DFT results

Formula	Symmetry	Theory	Remark	Result
monoclinic Cr3CoTe8	C2/m, no. 12	HSE06	other calculations of this phase find no net moment	magnetic moment 8.12 μB/formula unit
orthorhombic Zn2InPN4	Pmn21, no. 31	r2SCAN+rVV10	-	net magnetic moment 0.00 μB/formula unit
orthorhombic CoTiTa2O8	Cmmm, no. 65	r2SCAN+U	-	magnetic moment 0.00 μB/formula unit
orthorhombic Ho4Ga2AlSi2	Cmcm, no. 63	r²SCAN	4f moments left out; the magnetic order is undecided	net magnetic moment 0.42 μB/formula unit
tetragonal Ni5Pd3	P4/mmm, no. 123	r²SCAN	the magnetic order is undecided	total spin moment 4.50 μB/formula unit
tetragonal Ta2Os5IrB	P4/nmm, no. 129	r²SCAN	-	total spin moment per formula unit 0.00 μB
monoclinic LiFeRh4Ga6	C2/m, no. 12	r²SCAN	-	magnetic moment 0.00 μB per formula unit
hexagonal Hf3TlC2	P63/mmc, no. 194	r2SCAN+rVV10	-	net magnetic moment 0.00 μB per formula unit